## LuSbS4 [C2/c]
DFT-PBEsol results
remark: doubtful: it relaxed to a cell whose proportions differ from the given one's by over 8%
mean atomic volume: 21.6 Å³ per atom